Computed values

Task: estimate the r2SCAN+rVV10 result for monoclinic Cu2HgS3SnTe (space group Cm).
Answer: minimum Grüneisen parameter of zone-center modes above 50 cm⁻¹ -0.33, mode Grüneisen parameter γi for the highest zone-centre optical mode 1.51, Raman pressure coefficient ∂ω/∂p (highest-frequency Raman line) 7.40 cm⁻¹ per GPa, slope of wavenumber versus pressure for the highest mode at the Brillouin zone centre 7.40 cm⁻¹ per GPa, ω_max(Γ) without LO-TO splitting 329 cm-1 and bulk modulus K under hydrostatic loading 67 GPa